TlErSe2 (R-3m); r2SCAN+rVV10 and r2SCAN; effective LO phonon energy ħω_LO 20 meV
Cu4HfSe4 (I-42m); DFT-r2SCAN; effective LO phonon energy ħω_LO 24 meV